Calculated properties

r2SCAN and r2SCAN+rVV10 gives CaAs2S4 in P1, no. 1 (remark: signs depend on the cell's orientation) an ions' part of the Pockels coefficient (r11) of 14.2 pm/V, an ions' part of the Pockels coefficient (r33) of -10.6 pm/V, an ions' part of the Pockels coefficient (r13) of 10.1 pm/V, an ions' part of the Pockels coefficient (r31) of -6.92 pm/V, an ions' part of the Pockels coefficient (r23) of -6.91 pm/V and an ions' part of the Pockels coefficient (r22) of 2.70 pm/V.
r2SCAN gives MgAl6O10 in Cm, no. 8 (remark: signs depend on the cell's orientation) an ions' part of the Pockels coefficient (r33) of -0.07 pm/V, an ions' part of the Pockels coefficient (r13) of -0.05 pm/V, an ions' part of the Pockels coefficient (r23) of -0.05 pm/V, an ions' part of the Pockels coefficient (r11) of -0.05 pm/V, an ions' part of the Pockels coefficient (r31) of -0.03 pm/V and an ions' part of the Pockels coefficient (r51) of 0.00 pm/V.
r2SCAN and r2SCAN+rVV10 gives Bi2TeS2 in R3m, no. 160 (remark: signs depend on the cell's orientation) an ions' part of the Pockels coefficient (r33) of -6.14 pm/V, an ions' part of the Pockels coefficient (r51) of -1.22 pm/V, an ions' part of the Pockels coefficient (r22) of 2.61 pm/V and an ions' part of the Pockels coefficient (r13) of 0.97 pm/V.
r2SCAN and r2SCAN+rVV10 predicts that Mg4CdTe5 in P3m1, no. 156 (remark: signs depend on the cell's orientation) has an ions' part of the Pockels coefficient (r33) of -0.56 pm/V, an ions' part of the Pockels coefficient (r13) of -0.10 pm/V, an ions' part of the Pockels coefficient (r51) of -0.01 pm/V and an ions' part of the Pockels coefficient (r22) of 0.23 pm/V.
r2SCAN and r2SCAN+rVV10 predicts that PtOF2 in Pca21, no. 29 (remark: signs depend on the cell's orientation) has an ions' part of the Pockels coefficient (r13) of 0.70 pm/V, an ions' part of the Pockels coefficient (r51) of -0.32 pm/V, an ions' part of the Pockels coefficient (r23) of -0.19 pm/V, an ions' part of the Pockels coefficient (r33) of 0.48 pm/V and an ions' part of the Pockels coefficient (r42) of -0.06 pm/V.
r2SCAN and r2SCAN+rVV10 predicts that MgCdTe2 in P-4m2, no. 115 (remark: signs depend on the cell's orientation) has an ions' part of the Pockels coefficient (r51) of 0.66 pm/V and an ions' part of the Pockels coefficient (r13) of 0.43 pm/V.
r2SCAN and r2SCAN+rVV10 predicts that gamma-diindium triselenide in P61, no. 169 (remark: signs depend on the cell's orientation) has an ions' part of the Pockels coefficient (r33) of 1.68 pm/V, an ions' part of the Pockels coefficient (r13) of -1.41 pm/V, an ions' part of the Pockels coefficient (r51) of -0.18 pm/V and an ions' part of the Pockels coefficient (r41) of 0.04 pm/V.
r2SCAN predicts that Mg2ZnO3 in Cc, no. 9 (remark: signs depend on the cell's orientation) has an ions' part of the Pockels coefficient (r33) of -0.95 pm/V, an ions' part of the Pockels coefficient (r11) of 0.82 pm/V, an ions' part of the Pockels coefficient (r62) of -0.77 pm/V, an ions' part of the Pockels coefficient (r21) of -0.76 pm/V, an ions' part of the Pockels coefficient (r13) of 0.60 pm/V and an ions' part of the Pockels coefficient (r51) of 0.54 pm/V.
r2SCAN predicts that wurtzite aluminium nitride in P63mc, no. 186 (remark: signs depend on the cell's orientation) has an ions' part of the Pockels coefficient (r33) of 1.62 pm/V, an ions' part of the Pockels coefficient (r13) of -0.78 pm/V and an ions' part of the Pockels coefficient (r51) of -0.53 pm/V.
r2SCAN gives CdZn2S3 in Cc, no. 9 (remark: signs depend on the cell's orientation) an ions' part of the Pockels coefficient (r33) of -0.82 pm/V, an ions' part of the Pockels coefficient (r21) of -0.59 pm/V, an ions' part of the Pockels coefficient (r11) of 0.55 pm/V, an ions' part of the Pockels coefficient (r62) of -0.55 pm/V, an ions' part of the Pockels coefficient (r23) of 0.46 pm/V and an ions' part of the Pockels coefficient (r13) of 0.43 pm/V.
r2SCAN predicts that gallium antimonate in I41md, no. 109 (remark: signs depend on the cell's orientation) has an ions' part of the Pockels coefficient (r33) of 0.40 pm/V, an ions' part of the Pockels coefficient (r13) of 0.41 pm/V and an ions' part of the Pockels coefficient (r51) of -0.08 pm/V.
r2SCAN predicts that Cu3NbTeSe3 in R3m, no. 160 (remark: signs depend on the cell's orientation) has an ions' part of the Pockels coefficient (r33) of 0.08 pm/V, an ions' part of the Pockels coefficient (r13) of -0.08 pm/V, an ions' part of the Pockels coefficient (r51) of -0.30 pm/V and an ions' part of the Pockels coefficient (r22) of -0.07 pm/V.
r2SCAN and r2SCAN+rVV10 gives barium hexafluoroarsenate in P1, no. 1 (remark: signs depend on the cell's orientation) an ions' part of the Pockels coefficient (r22) of -1.49 pm/V, an ions' part of the Pockels coefficient (r12) of 1.58 pm/V, an ions' part of the Pockels coefficient (r61) of 1.36 pm/V, an ions' part of the Pockels coefficient (r52) of 0.33 pm/V, an ions' part of the Pockels coefficient (r41) of 0.29 pm/V and an ions' part of the Pockels coefficient (r32) of 0.15 pm/V.
r2SCAN predicts that chalcopyrite zinc silicon diphosphide in I-42d, no. 122 (remark: signs depend on the cell's orientation) has an ions' part of the Pockels coefficient (r41) of 0.10 pm/V and an ions' part of the Pockels coefficient (r63) of 0.13 pm/V.
r2SCAN predicts that stannite-type copper zinc silicon selenide (remark: signs depend on the cell's orientation) has an ions' part of the Pockels coefficient (r63) of 0.09 pm/V and an ions' part of the Pockels coefficient (r41) of 0.18 pm/V.
r2SCAN and r2SCAN+rVV10 gives BaSrMgBi2 in Cmc21, no. 36 (remark: signs depend on the cell's orientation) an ions' part of the Pockels coefficient (r23) of -1.27 pm/V, an ions' part of the Pockels coefficient (r33) of 1.41 pm/V, an ions' part of the Pockels coefficient (r42) of -0.52 pm/V, an ions' part of the Pockels coefficient (r13) of -1.31 pm/V and an ions' part of the Pockels coefficient (r51) of -0.23 pm/V.
r2SCAN gives BaSrGa4O8 in Imm2 (remark: signs depend on the cell's orientation) an ions' part of the Pockels coefficient (r42) of -0.78 pm/V, an ions' part of the Pockels coefficient (r13) of -0.94 pm/V, an ions' part of the Pockels coefficient (r33) of 0.42 pm/V, an ions' part of the Pockels coefficient (r51) of -0.84 pm/V and an ions' part of the Pockels coefficient (r23) of -0.37 pm/V.